Computed values

| formula | method | result |
|---|---|---|
| PbTiO3(100) (P4mm) on C(100) (Fd-3m) | r2SCAN+rVV10 | shortest distance across 1.41 Å |
| Fm-3m Al(110) on Pnma MoO3(100) | r2SCAN+rVV10 | shortest distance across 1.72 Å; interface dipole -2.49 eV |
| Ni3S2(01-12) (R32) on HfRu(110) (Pm-3m) | r2SCAN+rVV10 | shortest distance across 2.36 Å |
| Cmcm TaB(010) on F-43m CdS(110) | r2SCAN+rVV10 | shortest distance across 2.34 Å; interface dipole -0.47 eV |
| Bi2Ir2O7(110) (Fd-3m) on Au(110) (Fm-3m) | r2SCAN+rVV10 | shortest distance across 2.24 Å; contact potential -0.781 eV |
| MnPd(001) (P4/mmm) on BaMgF4(010) (Cmc2_1) | r2SCAN+rVV10 | shortest distance across 2.54 Å; interface dipole 0.79 eV |
| Cu6Sn5(001) (C2/c) on Bi2Sn2O7(110) (Fd-3m) | r2SCAN+rVV10 | shortest distance across 1.93 Å |
| Fm-3m NbN(100) on C2/c Bi2Se3O10(110) | r2SCAN+rVV10 | shortest distance across 2.00 Å; interface dipole -0.215 eV |
| Nb(110) (Im-3m) on Ca2V2O7(001) (P-1) | r2SCAN+rVV10 | shortest distance across 2.06 Å; interface dipole -0.729 eV |
| TiN(100) (Fm-3m) on ScAuSn(100) (F-43m) | r2SCAN+rVV10 | shortest distance across 2.23 Å; interface dipole -1.29 eV |
| Pm-3m ScPt(111) on P63/mmc WS2(0001) | r2SCAN+rVV10 | shortest distance across 2.58 Å; interface dipole -1.61 eV |
| SrGa4(112) (I4/mmm) on CuCrO2(1-102) (R-3m) | r2SCAN+rVV10 | shortest distance across 2.39 Å; interface dipole -0.54 eV |